DFT results

Within r2SCAN, UCo6Ge6 (space group P6/mmm) is found to have a DOS(EF) of 0.42 per eV per atom.
Within r2SCAN, Ta2Ba3O7 (space group I4/mmm, tetragonal) is found to have a DOS(EF) of 0.23 per eV per atom.
SrCo4As12 (space group Im-3) was studied in r2SCAN, where its DOS(EF) equals 0.33 per eV per atom.
Rh6SiB2 (space group Immm, orthorhombic) was studied in r2SCAN, where its DOS(EF) equals 0.84 per eV per atom.
Mo8NbTa2 (space group C2/m, monoclinic) was studied in r2SCAN, where its DOS(EF) equals 0.49 per eV per atom.
Within r2SCAN, YRh2Si4 (space group Pnma) is found to have a DOS(EF) of 0.18 per eV per atom.
Pt6Ni2Co (space group P-1, triclinic) was studied in r2SCAN, where its DOS(EF) equals 0.92 per eV per atom.
Within r2SCAN, Nb6CoAl (space group Pm-3) is found to have a DOS(EF) of 1.00 per eV per atom.
PtIr2W (space group Ama2, orthorhombic) was studied in r2SCAN, where its DOS(EF) equals 0.62 per eV per atom.
Mn2GeC (space group P63/mmc, hexagonal) was studied in r2SCAN, where its DOS(EF) equals 0.12 per eV per atom.
Within r2SCAN, Ti5NiSb3 (space group P63/mcm) is found to have a DOS(EF) of 0.65 per eV per atom.
Within r2SCAN, GaCu2Pt5Y2 (space group P4/mbm, tetragonal) is found to have a DOS(EF) of 0.25 per eV per atom.
Ga2Au2Mg (space group P63/mmc, hexagonal) was studied in r2SCAN, where its DOS(EF) equals 0.37 per eV per atom.
Within r2SCAN, ZrY3P4 (space group Cmmm, orthorhombic) is found to have a DOS(EF) of 0.21 per eV per atom.
AuSr3Si2 (space group Pnma, orthorhombic) was studied in r2SCAN, where its DOS(EF) equals 0.51 per eV per atom.
SnPd2Ho (space group Fm-3m, cubic) was studied in r2SCAN, where its DOS(EF) equals 0.45 per eV per atom.
Within r2SCAN, Al4Au5 (space group Immm, orthorhombic) is found to have a DOS(EF) of 0.22 per eV per atom.
MgRh4Sn2 (space group R-3m) was studied in r2SCAN, where its DOS(EF) equals 0.37 per eV per atom.
Nb4Hf2C3P3 (space group C2/c, monoclinic) was studied in r2SCAN, where its DOS(EF) equals 0.25 per eV per atom.
Within r2SCAN, Pd6NiFe (space group P4/mmm, tetragonal) is found to have a DOS(EF) of 0.87 per eV per atom.
Within r2SCAN, ZnPt2Sc3 (space group P-3m1, trigonal) is found to have a DOS(EF) of 0.55 per eV per atom.
Sr2Rh3CuZn4 (space group P-4m2) was studied in r2SCAN, where its DOS(EF) equals 0.35 per eV per atom.
Within r2SCAN, In3Cu2PdLa3 (space group P-62m, hexagonal) is found to have a DOS(EF) of 0.59 per eV per atom.
Sr2Pt4AuGe3 (space group P-4m2) was studied in r2SCAN, where its DOS(EF) equals 0.44 per eV per atom.
Within r2SCAN, RhMnSi (space group Pnma, orthorhombic) is found to have a DOS(EF) of 0.26 per eV per atom.
Within r2SCAN, Sn2RuCa (space group Cmcm, orthorhombic) is found to have a DOS(EF) of 0.51 per eV per atom.
InPd2BaGe (space group P4/nmm, tetragonal) was studied in r2SCAN, where its DOS(EF) equals 0.62 per eV per atom.
Within r2SCAN, Ni5Cr (space group Cmmm, orthorhombic) is found to have a DOS(EF) of 1.00 per eV per atom.
Within r2SCAN, Sc2IrGa (space group P4/mmm) is found to have a DOS(EF) of 0.54 per eV per atom.
PdTeSe (space group P21/m, monoclinic) was studied in r2SCAN, where its DOS(EF) equals 0.40 per eV per atom.
Ba4Zn3Si (space group Pmm2) was studied in r2SCAN, where its DOS(EF) equals 0.69 per eV per atom.
Be2Ir2CoFeSi2 (space group P-4m2, tetragonal) was studied in r2SCAN, where its DOS(EF) equals 0.17 per eV per atom.